Calculated properties

compound & symmetry & system & method & remark & result \\
\hline
amorphous Zn$_{0.2}$Sn$_{0.2}$O$_{0.6}$ & - & Ti$_{\mathrm{Sn}}$, mean over sites & r2SCAN & the same calculation in HSE06 failed its lab check; a learned potential made the glass & (+/0) CTL above the VBM -0.14 eV \\
half-Heusler PdSbSc & - & p-type transport & HSE06 with spin–orbit coupling & - & thermopower at 900 K for a doping level of 1e+18 cm⁻³ 63 μV/K; thermopower at 900 K for a doping level of 1e+19 cm⁻³ 155 μV/K; thermopower at 900 K for a doping level of 1e+20 cm⁻³ 192 μV/K; thermopower at 900 K for a doping level of 1e+21 cm⁻³ 75 μV/K \\
tetragonal BaS$_2$SeZr & P4/mmm, tetragonal & - & r²SCAN+rVV10 & - & d$_{NN}$(Zr–S) 2.50 Å; d$_{NN}$(Zr–Se) 2.64 Å; d$_{NN}$(Ba–Se) 3.54 Å \\
orthorhombic CrFe$_5$ & Cmmm, orthorhombic & - & r2SCAN & - & chromium 3d occupation number per atom 5.1; mean energy of the filled chromium 3d states measured from the Fermi level -3.09 eV; iron 3d occupation number per atom 6.7; mean energy of the filled iron 3d states measured from the Fermi level -2.73 eV \\
monoclinic CoLi$_4$MnO$_6$ & C2, monoclinic & - & r²SCAN+U & - & Mn NQCC (absolute value) 11.6 MHz; highest Mn NQR frequency 3.45 MHz \\
cubic MgPt$_6$Zn & Fm-3m, cubic & - & PET-OMAD-S (machine-learned potential) & without LO-TO splitting & highest-frequency Γ mode without LO–TO splitting 287 cm-1 \\
orthorhombic B$_4$Mo$_2$V & Immm, orthorhombic & - & r2SCAN & - & volume per atom 9 Å^3/atom \\
rhombohedral GeInTe$_3$ & R-3, rhombohedral & - & r²SCAN+rVV10 & - & bulk modulus 27 GPa \\
monoclinic GaNi$_2$Pt$_8$ & C2/m, monoclinic & - & r2SCAN & - & d$_{NN}$(Ni–Pt) 2.59 Å; d$_{NN}$(Pt–Ga) 2.65 Å \\
CuAlBr4 & P-42c & Tm on Cu's site, in equilibrium with the phases into which the crystal would decompose & r²SCAN+rVV10 with HSE06 band edges & - & midgap formation energy 4.86 eV \\
amorphous Si$_{0.68}$Al$_{0.32}$O$_x$N$_y$ (N/(N+O) = 0.49) & - & - & r²SCAN with HSE06's shift & a learned potential made the glass & calculated Tauc gap 4.950 eV; refractive index at 633 nm 1.817 \\
Cs$_2$S(100) [Pnma]/ZnO(11-20) [P6$_3$mc] & - & - & r²SCAN+rVV10 & - & ideal work of separation 0.660 J m-2; shortest nearest-neighbor distance across the interface 2.19 Å; interfacial dipole -2.27 eV \\
Li2CrO4·2H2O & P212121 & - & r2SCAN & - & stiffness matrix element C$_{44}$ 21.7 GPa; stiffness matrix element C$_{55}$ 12.4 GPa; stiffness matrix element C$_{66}$ 20.1 GPa \\
Zr4CoRu3 & P4/mmm & - & r2SCAN & - & 400–700 nm absorption cross section per volume of a sphere in water in the small-particle limit 10 μm²/μm³; 700–1350 nm absorption cross section per volume of a sphere in water in the small-particle limit 4.7 μm²/μm³ \\
triclinic CaGeO$_3$ & P-1, triclinic & - & r2SCAN & - & E(VB) − E(VB−1) 0.00 eV \\
8H-ZnS & P63mc & -1.2% biaxial strain in the (10-10) plane & HSE06 & - & softest optical mode frequency at q = 0 (negative if unstable) 33.13 cm-1 \\